Computed values

| Compound | Theory | Result |
|---|---|---|
| R-3c Al2O3(11-23) on Pna21 CdP2(100) | r2SCAN+rVV10 | work of separation W_sep 0.74 J/m²; shortest interatomic distance across the interface 2.23 angstrom; interfacial dipole shift 0.13 eV |
| palladium monosilicide (011)/Hf3Ge2 (100) junction | r2SCAN+rVV10 | work of separation W_sep 3.23 J/m²; shortest interatomic distance across the interface 2.40 angstrom; contact potential 1.46 eV |
| Pnma SrZrO3(010) on C2/m Al2O3(100) | r2SCAN+rVV10 | work of separation W_sep 2.01 J/m²; shortest interatomic distance across the interface 1.93 angstrom; interfacial dipole shift -1.25 eV |
| barium tungstate (001)/nickel oxide (100) junction | r2SCAN+rVV10 | work of separation W_sep 0.83 J/m²; shortest interatomic distance across the interface 2.16 angstrom; interfacial dipole shift -0.30 eV |
| potassium (110)/titanium carbide (100) junction | r2SCAN+rVV10 | work of separation W_sep 0.870 J/m²; shortest interatomic distance across the interface 2.90 angstrom; contact potential -2.14 eV |
| tellurium dioxide (100)/barium telluride (100) junction | r2SCAN+rVV10 | work of separation W_sep 0.600 J/m²; shortest interatomic distance across the interface 2.63 angstrom; interfacial dipole shift -0.0641 eV |
| rock-salt niobium nitride (100)/antimony (0001) junction | r2SCAN+rVV10 | work of separation W_sep 0.77 J/m²; shortest interatomic distance across the interface 2.93 angstrom; contact potential -1.19 eV |
| zirconium dichloride (0001)/indium phosphide (100) junction, lattice match 2 | r2SCAN+rVV10 | work of separation W_sep 0.241 J/m²; shortest interatomic distance across the interface 3.15 angstrom; interfacial dipole shift -0.336 eV |